Simulation summary

LaMnC (P42/mmc) was studied in GGA-PBE, where its unit-cell volume (Z = 2) equals 112.0 Å³.
MnCo2CuInSi (R3m) was studied in r²SCAN, where its unit-cell volume (hexagonal axes, Z = 6) equals 481.7 Å³ and its volume per atom equals 13.38 Å³.
Within HSE, GaAlPSb (Cm) is found to have a unit-cell volume of 391.6 Å³, a number of formula units Z of 4 and a volume per atom of 24.47 Å³.
Within GFN1-xTB (tight binding), SnSi3Ge4 (P3m1) is found to have a unit-cell volume of 193.2 Å³ and a number of formula units Z of 1.